TM run on Y2ScInN4 (space group C2/m), Sn substituting for In, 1 in 4 finished: calculated largest energy gap near the Fermi level = 0.971 eV, calculated occupied-unoccupied gap = 0.000 eV